First-principles data

Crystal, Symmetry, Method, Volume of the unit cell [Å³], Number of formula units Z
Al9Co2Ba, "P6/mmm, no. 191", r²SCAN, 212.3, 1